Computed values

Within r2SCAN+rVV10 shifted to the HSE06 gap, monoclinic C9H3N3 (P2_1, no. 4) is found to have a lowest photon energy with direct absorption coefficient α_dir ≥ 1 μm⁻¹ of 4.53 eV, a calculated E_onset − Eg of 0.02 eV, a lowest photon energy with direct absorption coefficient α_dir ≥ 10 μm⁻¹ of 4.60 eV, a direct absorption coefficient at 589 nm of 0.00 per μm and a photovoltaic efficiency limit of a 0.5 μm film from direct optical transitions of 0.0 %. rhombohedral Na6Pb3P4S16 (R3m, no. 160) was studied in r2SCAN shifted to the HSE06 gap + SOC, where its lowest photon energy with direct absorption coefficient α_dir ≥ 1 μm⁻¹ equals 3.05 eV, its calculated E_onset − Eg equals 0.13 eV, its lowest photon energy with direct absorption coefficient α_dir ≥ 10 μm⁻¹ equals 3.44 eV, its direct absorption coefficient at 589 nm equals 0.00 per μm and its photovoltaic efficiency limit of a 0.5 μm film from direct optical transitions equals 4.1 %. triclinic C8H7IO2Ru (P-1, no. 2) was studied in r2SCAN+rVV10 shifted to the HSE06 gap, where its lowest photon energy with direct absorption coefficient α_dir ≥ 1 μm⁻¹ equals 3.72 eV, its calculated E_onset − Eg equals 0.28 eV, its lowest photon energy with direct absorption coefficient α_dir ≥ 10 μm⁻¹ equals 4.46 eV, its direct absorption coefficient at 589 nm equals 0.00 per μm and its photovoltaic efficiency limit of a 0.5 μm film from direct optical transitions equals 0.7 %. triclinic C8H8CaO8 (P-1, no. 2) was studied in r2SCAN+rVV10 shifted to the HSE06 gap, where its lowest photon energy with direct absorption coefficient α_dir ≥ 1 μm⁻¹ equals 3.22 eV, its calculated E_onset − Eg equals 0.04 eV, its lowest photon energy with direct absorption coefficient α_dir ≥ 10 μm⁻¹ equals 3.39 eV, its direct absorption coefficient at 589 nm equals 0.00 per μm and its photovoltaic efficiency limit of a 0.5 μm film from direct optical transitions equals 2.7 %.